Simulation summary

Compound & Symmetry & Method & Result \\
\hline
tetragonal In3AgAu3Sb2 & #119 & DFT (PBEsol) & volume of the unit cell 422.9 Å³; number of formula units Z 2 \\
monoclinic niobium dioxide fluoride & #9 & DFT (r2SCAN) & volume of the unit cell (32 atoms) 551.0 Å³ \\
MoC & P63/mmc & SevenNet-0 (machine-learned potential) & unit-cell volume (4 atoms) 42.12 Å³; volume per atom 10.53 Å³ \\
orthorhombic antiperovskite Ca3GeO & #62 & DFT (r2SCAN) & unit cell volume 417.6 Å³; number of formula units Z 4; volume per atom 20.88 Å³ \\
Ir3Ge & Pm-3m & DFT (PBEsol) & volume of the conventional unit cell 56.78 Å³; number of formula units Z 1 \\
CdI2-type tin(IV) selenide & - & rev-vdW-DF2 & cell volume 80.71 Å³; number of atoms in the cell 3 \\
trigonal trimagnesium dibismuthide & - & DFT (PBEsol) & unit cell volume 138.0 Å³; number of atoms in the cell 5 \\
orthorhombic AgHS & #39 & r2SCAN+D3(BJ) & cell volume V 217.2 Å³; number of formula units Z 4 \\
orthorhombic YAsS & #62 & PET-MAD-S 1.6 (machine-learned potential) & unit-cell volume (12 atoms) 250.4 Å³; volume per atom 20.86 Å³ \\
monoclinic Ni2MnMgSi2 & #11 & DFT (r2SCAN) & cell volume V 158.0 Å³; number of atoms in the cell 12 \\
cubic AuPd7 & #225 & DFT (r2SCAN) & unit cell volume 489.0 Å³; number of atoms in the cell 32 \\
1T-Sc2CCl2 & P-3m1 & DFT (r2SCAN) & cell volume (Z = 1) 93.70 Å³; volume per atom 18.74 Å³ \\
monoclinic V3Nb3O8 & #11 & r2SCAN+U & unit cell volume 313.3 Å³; number of formula units Z 2 \\
KIO3 & Pmn21 & DFT (PBEsol) & unit cell volume (Z = 2) 171.3 Å³; volume per atom 17.13 Å³ \\
tetragonal Mn4NI5 & #82 & r2SCAN+U+rVV10 & unit cell volume 644.0 Å³; number of formula units Z 2 \\
orthorhombic B2OS2 & #63 & r2SCAN+rVV10 & unit cell volume (20 atoms) 360.6 Å³ \\
CaMn2Cl6 & Pnnm & r2SCAN+U & cell volume V (Z = 2) 438.3 Å³ \\
WIr5P & P4/mmm & DFT (r2SCAN) & unit cell volume 101.1 Å³; number of formula units Z 1; volume per atom 14.44 Å³ \\
orthorhombic SnPt4Sb3 & #25 & DFT (r2SCAN) & unit-cell volume 165.7 Å³; number of atoms in the cell 8; volume per atom 20.71 Å³ \\
HgZnCd2SSe3 & Cm & hybrid DFT (HSE06) & conventional cell volume (16 atoms) 426.1 Å³ \\
orthorhombic tungsten semicarbide & #58 & DFT (r2SCAN) & unit-cell volume (Z = 2) 74.90 Å³ \\
LiAu2 & P-3m1 & PBE+D3(BJ) & volume of the unit cell (Z = 1) 46.97 Å³ \\
trigonal BaRb2S2 & #164 & DFT (r2SCAN) & cell volume 177.7 Å³; number of formula units Z 1 \\
tetragonal RuFe3 & #123 & DFT (r2SCAN) & unit cell volume (Z = 1) 49.60 Å³ \\
tetragonal Zn2Ru2La & #129 & DFT (r2SCAN) & volume of the conventional unit cell 182.5 Å³; number of atoms in the cell 10 \\
triclinic Cr5Bi6Se16 & #2 & DFT (r2SCAN) & conventional cell volume (27 atoms) 669.3 Å³; volume per atom 24.79 Å³ \\
hexagonal lead carbodiimide & #194 & CHGNet 0.3.0 (machine-learned potential) & unit cell volume (Z = 2) 145.1 Å³ \\
monoclinic Sr2Ag3NaS4 & #8 & BEEF-vdW & unit cell volume 475.5 Å³; number of formula units Z 2 \\
tetragonal ordered Sn0.25Ge0.125Si0.625 & #111 & PET-MAD-S 1.6 (machine-learned potential) & volume of the unit cell 191.1 Å³; number of atoms in the cell 8 \\
monoclinic C8H8BrNO2 & #4 & r2SCAN+D3(BJ) & unit cell volume 410.5 Å³; number of atoms in the cell 40 \\
Hg2ZnSTe2 & P3m1 & DFT (PBE) & unit cell volume 186.7 Å³; number of atoms in the cell 6; volume per atom 31.12 Å³ \\
WGeSi & Cm & MACE-MPA-0 (machine-learned potential) & conventional cell volume (Z = 6) 259.2 Å³ \\